Calculations on ordered In0.4Al0.6As0.2Sb0.8 (space group R3m, #160) with PBEsol yield a minimum optical phonon frequency ω_min at the Γ point (imaginary modes negative) of 27.66 cm-1.
Calculations on C7H10Cl2F6N3O4P3 (space group P21, #4) with r2SCAN+rVV10 yield a mean F Bader volume of 14.9 Å^3.
Calculations on chalcopyrite copper aluminum telluride(110) (CuAlTe2 termination above CuAlTe2, from the bulk band edges) with r2SCAN+rVV10 yield a surface ionization potential (IP) of 4.99 eV.
With r²SCAN, we obtain for In3Co2Y2 (space group C2/m, #12) a maximum spin moment within an atomic sphere of 1.54 Bohr magnetons.